Calculated properties

- tetragonal Ni$_2$BeGa [P4/mmm]: r2SCAN volume 10 Å³ per atom
- Ag(111)/B-terminated ReB$_2$(0001) interface: r2SCAN+rVV10 interfacial cleavage energy 1.70 J/m^2, work of adhesion (limited to the metal's work of cohesion) 1.70 J/m^2, contact angle 68 °, interlayer distance at the interface 2.27 Å